## monoclinic PrZn3MnN4 (P2_1/m, no. 11)
r²SCAN results
volume: 12.5 A^3/atom